Simulation summary

Q: What does PBEsol give for tetragonal Au1 Hf1 Sc2 (P4/mmm)?
A: The cell volume V (Z = 1) is 82.04 Å³.

Q: What does PBEsol give for monoclinic Ba1 S2 Sn1 (C2/c)?
A: The cell volume V (Z = 4) is 456.8 Å³ and the volume per atom is 28.55 Å³.

Task: estimate the r2SCAN result for hexagonal Cr2 Mn1 N3 (P6322).
Answer: cell volume V (Z = 2) 108.1 Å³

Task: estimate the r²SCAN+rVV10 result for La2BeN2 (I4/mmm).
Answer: cell volume V (10 atoms) 162.6 Å³